Computed values

Crystal & Space group & System & Functional & Remark & Result \\
\hline
RbZn(HSeO3)2Cl & P2/c & Rb vacancy & r²SCAN with HSE06 band edges & further charges may be stable & transition level above valence band (0/-1) 1.28 eV; transition level below conduction band (0/-1) 4.62 eV \\
orthorhombic PtSi & - & Ga at the Si position, 6.25% Ga doping & r2SCAN meta-GGA & - & density of states within about 0.4 eV of the Fermi level 0.220 states/eV per atom \\